CdTiSi2O7 (space group C2) by RPA@r2SCAN => E_f -2.77 eV per atom
orthorhombic NpSr₂O₄ (space group Pbam) by r2SCAN+U => EFG tensor eigenvalue Vzz for Sr -5.14 ×10²¹ V/m², EFG asymmetry (Sr) 0.54, size of the Sr NMR quadrupolar coupling CQ 37.9 MHz, frequency of the uppermost Sr NQR line 6.17 MHz
tetragonal LuLiF₄(001) surface, 10.5 Å thick layer by hybrid DFT (HSE06) => E_vac − E_VBM 10.39 eV
triclinic NaTi₇V₇O₂₈S (space group P1) by hybrid DFT (HSE06) => D_calc 3.69 g/cc, energy above the convex hull of competing phases 92 meV/atom
hexagonal AuRhSc (space group P6₃/mmc) by DFT (r2SCAN) => D_calc 11.4 g/cc
tetragonal Ir₂TiHfCa (space group I4̄m2) by DFT (r2SCAN) => absorption cross section per unit volume of a small sphere in water from 400 to 700 nm 14 μm²/μm³, absorption cross section per unit volume of a small sphere in water from 700 to 1350 nm 7.2 μm²/μm³
monoclinic MnHF₅ (space group C2/c) by r2SCAN+U+rVV10 => m*_DOS (electrons) 7.1 m0, NC (300 K) 4.8e+20 per cm³, E(next same-spin CB) − E(lowest CB) 1.23 eV, E_CBM(opposite spin) − E_CBM 1.39 eV, mh* 7.1 m0, hole DOS mass mdh 4.8 m0
monoclinic SnAu₃Ba₆ (space group P2₁/m) by DFT (r2SCAN) => EFG tensor eigenvalue Vzz for Sn 8.53 ×10²¹ V/m², EFG asymmetry (Sn) 0.91
Ga2PN (space group P4/mmm), -1.2% biaxial strain in the (001) plane by LAK => theoretical band gap Eg 0.00 eV
orthorhombic Fe₂SrAsN (space group Cmcm) by DFT (r2SCAN) => Sr 4d contribution to N(EF) in states per eV per Sr atom 0.038, Fe 3d contribution to N(EF) in states per eV per Fe atom 0.20, As 4s contribution to N(EF) in states per eV per As atom 0.004, As 4p contribution to N(EF) in states per eV per As atom 0.023, N 2p contribution to N(EF) in states per eV per N atom 0.043
orthorhombic Sn₃IrV₁₂ (space group Pmmm) by DFT (r2SCAN) => C44 49.9 GPa, C55 66.2 GPa, C66 61.5 GPa
anti-ReO3 Cu₃N, C_N defect, in equilibrium with the host's decomposition products by r2SCAN with HSE06 band edges => energy of defect formation with the Fermi level at the gap centre 1.70 eV
triclinic Am₂SiO₇C (space group P1̄) by DFT (r2SCAN) => convex hull distance ΔE_hull 0.0 meV/atom, cohesion energy 6.14 eV per atom, D_calc 7.86 g/cc, SOC-corrected formation energy -2.820 eV per atom
rhombohedral LaNaTeS (space group R3̄m) by r2SCAN+rVV10 shifted to the HSE06 gap => absorption threshold for vertical transitions at α = 1 μm⁻¹ 3.64 eV, theoretical onset energy in excess of the band gap Eg 0.60 eV, absorption threshold for vertical transitions at α = 10 μm⁻¹ 3.71 eV, linear absorption coefficient (direct transitions, 589 nm) 0.00 per μm, photovoltaic efficiency limit of a 0.5 μm film from direct optical transitions 0.7 %
hexagonal MnCoGe (space group P63/mmc), -3% uniaxial strain along [11-20] by SevenNet-0 (machine-learned potential) => frequency of the lowest Γ-point optical mode (negative values denote imaginary frequencies) -89.21 cm^-1
hexagonal Ta₂Hf₂C₂SbP (space group P6̄m2) by DFT (PBEsol) => elastic shear modulus 98 GPa, elastic modulus 251 GPa
tetragonal Cr₂AsO₆ (space group P4₂/mnm) by r2SCAN+U (remark: metallic, and in good metals electrons carry most of the heat) => bulk/shear modulus ratio 1.85, longitudinal wave speed cL 8.86 km s⁻¹, transverse elastic wave velocity vt 4.96 km s⁻¹, Debye sound velocity vD 5.52 km s⁻¹, Debye temperature θD 778 K, κph,min 2.3 W/(m·K)
tetragonal PuRa₂S₆ (space group P4₂/nmc) by r2SCAN+rVV10 => effective mass of holes in the a–b plane 1.6 m0
trigonal V₂CsTeO₈ (space group P3̄) by DFT (r2SCAN) => E_f -2.05 eV per atom
teepleite (Na₂BO₄H₄Cl) by DFT (r2SCAN) => E_f -1.71 eV per atom
CaAu2P (space group Cm) by DFT (r2SCAN) => ħω_p 3.49 eV, √⟨v_F²⟩ 4.82 ×10⁵ m/s, product of electrical resistivity ρ and carrier mean free path λ 20.9 ×10⁻¹⁶ Ω m², minimum plasma energy ħω_p 2.68 eV, largest principal value of ωp 4.50 eV, resistivity × MFP along the best axis 14.2 ×10⁻¹⁶ Ω m²
LaSi on top of Si (110), with segregated Zr by DFT (r2SCAN) => interfacial energy γ 0.20 J/m²
tetragonal Rb₂GeF₄Br₂ (space group I4/mmm), +1.5% (100) biaxial strain by hybrid DFT (HSE06) => theoretical band gap Eg 5.30 eV
m-ZrO₂, nearest-neighbor Va_Zr–Cl_O pair by DFT (r2SCAN) (remark: Cl_O–v_Zr can rearrange into a lower defect) => metastable (-/2-) CTL above the VBM 1.47 eV, metastable (2-/3-) CTL above the VBM 1.04 eV